Within r2SCAN meta-GGA, tetragonal LaZrSn in P4/nmm is found to have a DOS(EF) (with SOC) of 0.54 per eV per atom.

Within r2SCAN meta-GGA, rhombohedral Hf₂VFe₃ in R3̄m is found to have a DOS(EF) (with SOC) of 0.71 per eV per atom and a cohesion energy calculated with SO coupling of 5.28 eV/atom.

monoclinic RbPuIrO₆ in C2/m was studied in r2SCAN meta-GGA, where its DOS(EF) (with SOC) equals 0.13 per eV per atom.

Within r2SCAN meta-GGA, Zn2In2Bi in P4/mbm is found to have a DOS(EF) (with SOC) of 0.34 per eV per atom.

monoclinic Ba₅RhAu in C2/c was studied in r2SCAN meta-GGA, where its DOS(EF) (with SOC) equals 0.51 per eV per atom.

orthorhombic Sc₃SnSe₂ in Immm was studied in r2SCAN meta-GGA, where its DOS(EF) (with SOC) equals 0.38 per eV per atom.

Within r2SCAN meta-GGA, tetragonal ordered Ta₂Ge₀.₅Si₀.₅ in P4/mcc is found to have a DOS(EF) (with SOC) of 0.41 per eV per atom.

Within r2SCAN meta-GGA, tetragonal NiRhPt₂ in P4/mmm is found to have a DOS(EF) (with SOC) of 1.25 per eV per atom and a cohesion energy calculated with SO coupling of 5.10 eV/atom.

cubic InAlSn in F4̄3m was studied in r2SCAN meta-GGA, where its DOS(EF) (with SOC) equals 0.21 per eV per atom.

Within r2SCAN meta-GGA, monoclinic Zr₄Nb₂C₃Sb₃ in C2/c is found to have a DOS(EF) (with SOC) of 0.48 per eV per atom.

rhombohedral HfCo₁₂B₆ in R3̄m was studied in r2SCAN meta-GGA, where its DOS(EF) (with SOC) equals 0.63 per eV per atom and its cohesion energy calculated with SO coupling equals 5.38 eV/atom.

Within r2SCAN+rVV10, rhombohedral Ba₂RhPt in R3m is found to have a DOS(EF) (with SOC) of 0.31 per eV per atom.

Within r2SCAN meta-GGA, triclinic VNi₄Pt₄ in P1 is found to have a DOS(EF) (with SOC) of 0.99 per eV per atom and a cohesion energy calculated with SO coupling of 5.06 eV/atom.

Within r2SCAN meta-GGA, orthorhombic CaLa₂Pt in Cmcm is found to have a DOS(EF) (with SOC) of 0.89 per eV per atom and a cohesion energy calculated with SO coupling of 4.34 eV/atom.

Within r2SCAN meta-GGA, triclinic NiPd₈Au₂ in P1̄ is found to have a DOS(EF) (with SOC) of 0.91 per eV per atom.

CaScPt2Ga2 in P-3m1 was studied in r2SCAN meta-GGA, where its DOS(EF) (with SOC) equals 0.54 per eV per atom.

Within r2SCAN meta-GGA, tetragonal Rb₄IrF₁₀ in I4/m is found to have a DOS(EF) (with SOC) of 0.59 per eV per atom and a cohesion energy calculated with SO coupling of 3.49 eV/atom.

Within r2SCAN meta-GGA, monoclinic V₃Te₄ in C2/m is found to have a DOS(EF) (with SOC) of 0.60 per eV per atom.

Within r2SCAN meta-GGA, tetragonal Pt₃Si in I4/mcm is found to have a DOS(EF) (with SOC) of 0.17 per eV per atom and a cohesion energy calculated with SO coupling of 5.49 eV/atom.

monoclinic SrPdAu₁₁ in C2/m was studied in r2SCAN meta-GGA, where its DOS(EF) (with SOC) equals 0.28 per eV per atom.

rhombohedral LaMgAu₄Sn₂ in R3̄m was studied in r2SCAN meta-GGA, where its DOS(EF) (with SOC) equals 0.33 per eV per atom.

Within r2SCAN meta-GGA, tetragonal CrNiPt₂ in P4/mmm is found to have a DOS(EF) (with SOC) of 0.78 per eV per atom and a cohesion energy calculated with SO coupling of 4.87 eV/atom.

Within r2SCAN+rVV10, Y5AgTe4 in I4/m is found to have a DOS(EF) (with SOC) of 0.33 per eV per atom.

Within r2SCAN meta-GGA, orthorhombic HfTiFe in Imma is found to have a DOS(EF) (with SOC) of 0.49 per eV per atom and a cohesion energy calculated with SO coupling of 5.23 eV/atom.